First-principles data

Compound & Space group & Method & Remark & Result \\
\hline
Ca6TiS8 & Fm-3m, No. 225 & DFT (PBEsol) & - & unit cell volume (Z = 4) 1374 Å³; volume per atom 22.90 Å³ \\
MoNiGe & Pnma, No. 62 & r2SCAN meta-GGA & - & unit cell volume 161.0 Å³; number of atoms in the cell 12 \\
Ti4VCN4 & R3m & r2SCAN meta-GGA & - & unit cell volume (hexagonal axes) 282.9 Å³; number of formula units Z 3; volume per atom 9.430 Å³ \\
NbVO5 & P2/m, No. 10 & MACE-MPA-0 (machine-learned potential) & doubtful: it relaxed to a cell whose proportions differ from the given one's by over 8% & unit cell volume (Z = 2) 241.5 Å³ \\
Mg6Cu16Si7-type Zr6Ni16Ge7 & - & r2SCAN meta-GGA & - & unit cell volume (Z = 4) 1547 Å³ \\
Ag2CdSn3Se8 & R-3m & r2SCAN+rVV10 & - & unit cell volume (hexagonal axes, Z = 3) 1082 Å³ \\
Mn4Rh2As3 & Amm2, No. 38 & r2SCAN meta-GGA & - & unit cell volume 273.6 Å³; number of atoms in the cell 18 \\
TaMnCoAl & F-43m, No. 216 & DFT-LDA & - & unit cell volume 198.1 Å³; number of formula units Z 4 \\
FeGaAl & P4/nmm, No. 129 & r2SCAN meta-GGA & - & unit cell volume (Z = 2) 78.18 Å³ \\
MgLa2CoCd & P4/mmm, No. 123 & DFT (PBEsol) & - & unit cell volume (5 atoms) 131.7 Å³; volume per atom 26.33 Å³ \\
PbMg4Se5 & Imm2, No. 44 & DFT-LDA & - & unit cell volume (20 atoms) 555.6 Å³ \\
In4BPAs4 & I4mm, No. 107 & GFN1-xTB (tight binding) & - & unit cell volume 367.6 Å³; number of atoms in the cell 20; volume per atom 18.38 Å³ \\
Li6O2Te & Fm-3m, No. 225 & HSE06 hybrid DFT & - & unit cell volume (Z = 4) 503.6 Å³; volume per atom 13.99 Å³ \\
Cr6S & P-31m, No. 162 & DFT-LDA & - & unit cell volume (Z = 1) 81.72 Å³ \\
Mo2Mn2VCo & C2/m, No. 12 & WC & - & unit cell volume (12 atoms) 148.0 Å³ \\
Cu2MgCl4 & Fmm2, No. 42 & DFT (PBEsol) & - & unit cell volume 600.8 Å³; number of formula units Z 4 \\